Calculations on orthorhombic K₂NiAs₂ (space group No. 63) with r²SCAN+rVV10 yield a cell volume V of 513.2 Å³ and a number of atoms in the cell of 20.